At the DFT-r2SCAN level, BaAl$_2$TiO$_6$ (R32, No. 155) shows an electron band mass of 1.08 m₀. According to r2SCAN+rVV10 shifted to the HSE06 gap, CsK$_2$InP$_2$ (Ibam, No. 72) has a calculated onset–gap separation (E$_{onset}$ − E$_{gap}$) of 0.13 eV, an optical absorption edge at 10 μm⁻¹ (direct transitions only) of 2.33 eV, a 589 nm absorption coefficient due to k-conserving transitions of 7.2 per μm and a photovoltaic efficiency limit of a 0.5 μm film from direct optical transitions of 28.3 %. At the r2SCAN+rVV10 level, trigonal TmAgTe2 (P-3m1, #164) shows a 4d orbital population per Ag atom (occupied states) of 9.9, a silver 4d band centre (filled states only, valence band top at zero) of -4.15 eV, a 5d orbital population per Tm atom (occupied states) of 2.0, a 5s orbital population per Te atom (occupied states) of 1.7, a tellurium 5s band centre (filled states only, valence band top at zero) of -11.21 eV and a 5p orbital population per Te atom (occupied states) of 4.6. According to DFT-r2SCAN, NaSr$_3$Be$_3$(BO$_3$)$_3$F$_4$ (R3m, No. 160) (remark: signs depend on the cell's orientation) has a linear electrooptic coefficient r22 (electronic only) of -0.73 pm/V, a linear electrooptic coefficient r33 (electronic only) of -0.32 pm/V, a linear electrooptic coefficient r13 (electronic only) of 0.01 pm/V and a linear electrooptic coefficient r51 (electronic only) of 0.01 pm/V. At the BEEF-vdW level, Ti$_2$TaNi$_2$Al$_5$ (P4/mbm, No. 127) shows a calculated band-gap energy of 0.00 eV. At the r2SCAN+U level, Mn2(AsO4)(OH) (Pnnm) shows a modulus of the arsenic nuclear quadrupole coupling e²Qq/h of 12.4 MHz and a max. NQR freq. (As) of 7.00 MHz. According to DFT-r2SCAN, TiCu3Al2 (P63/mmc) has a bulk elastic modulus of 139 GPa. According to r2SCAN+rVV10, B1 YbTe has a DOS(E$_F$) of 0.44 per eV per atom. According to DFT-r2SCAN, Sr$_8$In (I4/mmm, No. 139) has an ω$_p$ of 2.31 eV, an rms band velocity at the Fermi level of 3.57 ×10⁵ m/s, a product of resistivity and mean free path of 35.5 ×10⁻¹⁶ Ω m², a ħω_p,min of 2.30 eV, a largest principal plasma frequency of 2.33 eV and a resistivity–mean free path product along the best axis of 33.5 ×10⁻¹⁶ Ω m². At the DFT-r2SCAN level, Y$_4$Si$_3$ (I$\bar{4}$3d, No. 220) shows a λ$_{dip}$ (reflectance) of 430 nm and a reflectivity at the dip of 35 %. At the PET-MAD-S 1.6 (machine-learned potential) level, HfZrCu$_2$SnSiP$_2$ (P$\bar{4}$m2, No. 115) (2 + 2 superlattice) shows a Hill-averaged shear modulus G$_H$ of 73.48 GPa, a Hill-averaged Young's modulus of 185.0 GPa, an elastic modulus C$_{11}$ of 235.4 GPa, an elastic modulus C$_{12}$ of 94.04 GPa, an elastic modulus C$_{13}$ of 77.30 GPa and an elastic modulus C$_{33}$ of 191.1 GPa. According to r2SCAN+rVV10, vacancy-ordered double perovskite Cs$_2$PtI$_6$ (at 300 K) has a lattice thermal conductivity of 0.33 W/mK, a k$_L$ (no isotope scattering) of 0.33 W/mK, a lattice thermal conductivity at a grain size of 100 nm of 0.28 W/mK, a lattice thermal diffusivity α$_L$ of 0.32 mm²/s, a constant-volume heat capacity of 1.01 MJ/(m³ K) and a heat-capacity-weighted mean anharmonic linewidth relative to frequency (%) of 6.3. At the r2SCAN+rVV10 level, Fr$_2$GeS$_4$ (C2/m, No. 12) shows a ΔE$_{hull}$ of 0.0 meV per atom, a mass per unit volume of 4.64 g/cm³ and a heat of formation with spin-orbit effects included of -0.975 eV atom⁻¹. According to DFT-r2SCAN, BaZnSbH (P3m1) has an enthalpy of formation of -0.82 eV atom⁻¹. According to r2SCAN+SOC, Au$_\text{Pd}$ (site 3 of 3) in La$_2$Pd$_4$InSi$_3$ (P$\bar{4}$m2, No. 115) (1 in 16) (remark: doubtful: it includes the strain energy of another functional's geometry) has a ΔE$_{sub}$ of 0.34 eV. At the r2SCAN+U+rVV10 level, Sr$_2$CuO$_2$Br$_2$ (I4/mmm, No. 139) shows a principal EFG component V$_{zz}$ at the Br site of 1.12 ×10²¹ V/m², a η$_Q$(Br) of 0.00, a modulus of the bromine nuclear quadrupole coupling e²Qq/h of 8.38 MHz and a max. NQR freq. (Br) of 4.19 MHz. At the r2SCAN+U level, CuNiFe$_4$O$_8$ (C2/m, No. 12) (at 600 K) shows a percentage ratio of third-order to harmonic forces under classical thermal sampling of 25, a percent 4-phonon contribution to τ⁻¹ of heat-carrying phonons of 9 and a percent of lattice heat conduction due to interband phonon tunneling of 8. At the DFT-HSE06 level, Na$_2$(C$_3$H$_6$O$_4$SCl)$_2$·H$_2$O (C2/c, No. 15) shows a calculated band-gap energy of 6.66 eV. According to DFT (LDA), Cd$_6$Ga$_2$N (Fm$\bar{3}$m, No. 225) has a lowest Γ-point phonon frequency excluding acoustic modes (imaginary reported as negative) of -31.97 cm^-1. At the DFT (LDA) level, CsZnBiF6 (P312) (remark: doubtful) shows a hole conductivity effective mass (directional harmonic mean) of 6.302 m₀. According to DFT-HSE06, AgIn3Sb2Te2 (P-4m2) (temperature: 300) has a HSE06-BTE ratio of four-phonon to total scattering for heat-conducting modes at T = 300 K of 22.9 % and a phonon mean free path at which the normalized cumulative κ$_L$ reaches 0.5 (BTE with HSE06, T = 300 K) of 83.0 nm. At the r2SCAN+rVV10 level, Ba$_2$AuZrS$_5$ (Cmc2$_1$, No. 36) shows a principal EFG component V$_{zz}$ at the Zr site of -2.99 ×10²¹ V/m², a η$_Q$(Zr) of 0.73, a modulus of the zirconium nuclear quadrupole coupling e²Qq/h of 12.7 MHz and a max. NQR freq. (Zr) of 3.51 MHz. According to DFT-r2SCAN, Sc$_2$FeGa (P4/mmm, No. 123) has a calculated band-gap energy of 0.00 eV. At the DFT-r2SCAN level, largely disordered Mg in contact with Al$_2$O$_3$, with 4.5 O/nm² at the interface (remark: a learned potential made the glass) shows a Φ$_m$ of the separated electrode of 3.574 eV.